Simulation summary

* anatase titanium dioxide, point defect Sr(Ti), at the chemical potential limit most favorable to the defect: r²SCAN with HSE06 band edges (remark: further charges may be stable) E_form (E_F at midgap) 4.94 eV
* Mg2HgSe3 (Cc), Tm on Hg's site, in the growth that favours it most: r²SCAN+rVV10 with HSE06 band edges E_form (E_F at midgap) 0.83 eV
* NH4ScAs2O7 (P21/c), Sc on As's site, site 4e at 0.44 0.63 0.69, in equilibrium with the phases into which the crystal would decompose: r²SCAN with HSE06 band edges (remark: further charges may be stable; The perfect crystal gains by a distortion that a defect or a carrier set off in another calculation, so it is probably unstable at 0 K, and these numbers are for the undistorted form; From another starting structure this defect rearranged the whole cell, so a lower form exists, its energies are upper limits, and its levels may be wrong) E_form (E_F at midgap) 3.93 eV
* TbKS₂ (#166), point defect Va(Tb), at the chemical potential limit most favorable to the defect: r²SCAN+rVV10 with HSE06 band edges (remark: further charges may be stable) E_form (E_F at midgap) 2.61 eV
* Aurivillius-phase W₂Bi₂O₉ (#60), point defect N(O), Wyckoff position 8d at (0.09, 0.47, 0.99), chemical potential limit that minimizes the defect formation energy: r²SCAN with HSE06 band edges E_form (E_F at midgap) 2.70 eV
* Ca5SeS4 (C2/m), S vacancy, site 4i at 0.4 0 0.1, in the growth that favours it most: r²SCAN with HSE06 band edges (remark: further charges may be stable) E_form (E_F at midgap) -0.54 eV
* Sr4Se3S (P4/mmm), Cr on Sr's site, site 2h at 0.5 0.5 0.25, in the growth that favours it most: r²SCAN+rVV10 with HSE06 band edges E_form (E_F at midgap) 1.43 eV
* AgBaTeF (#129), point defect F(Te), at the chemical potential limit most favorable to the defect: r²SCAN+rVV10 with HSE06 band edges (remark: further charges may be stable) E_form (E_F at midgap) 1.68 eV
* 3C-SiC (F-43m), Sr on Si's site, in the growth that favours it most: r²SCAN with HSE06 band edges E_form (E_F at midgap) 7.68 eV
* cotunnite-type calcium hydride (#62), point defect Fe(Ca), at the chemical potential limit most favorable to the defect: r²SCAN with HSE06 band edges (remark: further charges may be stable) E_form (E_F at midgap) 3.14 eV
* ZnP₄ (zinc tetraphosphide) (#92), point defect Se(P), 8b site (0.01, 0.9, 0.13), under growth conditions most favorable to the defect: r²SCAN with HSE06 band edges (remark: further charges may be stable) E_form (E_F at midgap) 1.08 eV
* GaCd₂AgSe₄ (#121), point defect Hᵢ, at the chemical potential limit most favorable to the defect: r²SCAN+rVV10 with HSE06 band edges (remark: further charges may be stable) E_form (E_F at midgap) 1.31 eV
* monoclinic gallium(III) oxide, point defect Co(Ga), most favourable growth environment for this defect, position 4i, (x, y, z) = (0.34, 0, 0.19): r²SCAN with HSE06 band edges E_form (E_F at midgap) 0.41 eV
* rhombohedral samarium oxyfluoride, point defect Va(F), at the chemical potential limit most favorable to the defect: r²SCAN with HSE06 band edges (remark: further charges may be stable) E_form (E_F at midgap) -1.14 eV
* V₂MgAg₂BaO₈ (#147), point defect Ba(Ag), μ_i fixed by the host's decomposition phases: r²SCAN with HSE06 band edges (remark: further charges may be stable) E_form (E_F at midgap) 2.42 eV
* monoclinic SiAs (C2/m), Sn on As's site, site 4i at 0.04 0 0.32, in the growth that favours it most: r²SCAN+rVV10 with HSE06 band edges E_form (E_F at midgap) 0.89 eV
* Li2B6O9F2 (Cc), O vacancy, site 4a at 0.25 0.31 0.57, in the growth that favours it most: r²SCAN with HSE06 band edges (remark: further charges may be stable) E_form (E_F at midgap) 1.71 eV
* β-magnesium molybdate (#12), point defect Va(O), 8j position, fractional coordinates 0.14, 0.36, 0.61, at the defect's most favourable allowed chemical potentials: r²SCAN with HSE06 band edges E_form (E_F at midgap) 1.19 eV
* Sn₃O₄ (tritin tetroxide) (#14), point defect Hᵢ, at the chemical potential limit most favorable to the defect: r²SCAN+rVV10 with HSE06 band edges E_form (E_F at midgap) 0.91 eV
* SnSrSi₃O₉ (#188), point defect Sn(Sr), at the chemical potential limit most favorable to the defect: r²SCAN with HSE06 band edges (remark: further charges may be stable) E_form (E_F at midgap) 1.01 eV
* BaGeO3 (P212121), As on Ge's site, in the growth that favours it most: r²SCAN with HSE06 band edges E_form (E_F at midgap) 0.34 eV
* MgSeO₄ (magnesium selenate) (#62), point defect N(O), equilibrated with the material's decomposition phases, lattice site 4c (0.12, 0.25, 0.79): r²SCAN with HSE06 band edges (remark: further charges may be stable) E_form (E_F at midgap) 5.30 eV
* CsK₂Sb (cesium potassium antimonide) (#225), point defect Va(K), at the chemical potential limit most favorable to the defect: r²SCAN+rVV10 with HSE06 band edges (remark: further charges may be stable) E_form (E_F at midgap) -0.17 eV
* AlTbSr₂Se₅ (#36), point defect Li(Sr), 4a site (0, 0.12, 0), most favorable growth conditions for the defect: r²SCAN+rVV10 with HSE06 band edges E_form (E_F at midgap) 0.57 eV
* 2H epsilon-gallium selenide, point defect F(Se), at (0, 0, 0.35), Wyckoff 2g, synthesis conditions most conducive to this defect: r²SCAN+rVV10 with HSE06 band edges E_form (E_F at midgap) 1.66 eV
* SI2O6 (C2/c), interstitial Li, in equilibrium with the phases into which the crystal would decompose: r²SCAN+rVV10 with HSE06 band edges (remark: further charges may be stable) E_form (E_F at midgap) 1.40 eV
* In₂Zn₃Se₆ (#146), point defect Va(In), 3a site (0, 0, 0.5), most favorable growth conditions for the defect: r²SCAN+rVV10 with HSE06 band edges (remark: further charges may be stable) E_form (E_F at midgap) 2.05 eV
* W₃Se₄S₂ (#187), point defect S(Se), at (0, 0, 0.4), Wyckoff 2g, synthesis conditions most conducive to this defect: r²SCAN+rVV10 with HSE06 band edges (remark: The perfect crystal gains by a distortion that a defect or a carrier set off in another calculation, so it is probably unstable at 0 K, and these numbers are for the undistorted form) E_form (E_F at midgap) -0.01 eV
* ordered Hg₀.₅Cd₀.₅Te (#156), point defect Cd(Hg), at the chemical potential limit most favorable to the defect: r²SCAN+rVV10 with HSE06 band edges E_form (E_F at midgap) 0.00 eV
* ordered In₀.₅Ga₀.₅N (#122), point defect N(Ga), μ_i fixed by the host's decomposition phases: r²SCAN with HSE06 band edges E_form (E_F at midgap) 5.80 eV
* beta-strontium cyanamide, point defect Y(Sr), at the chemical potential limit most favorable to the defect: r²SCAN with HSE06 band edges E_form (E_F at midgap) 0.03 eV
* high-temperature clinoenstatite (MgSiO3) (C2/c), interstitial O, in the growth that favours it most: r²SCAN with HSE06 band edges E_form (E_F at midgap) 2.56 eV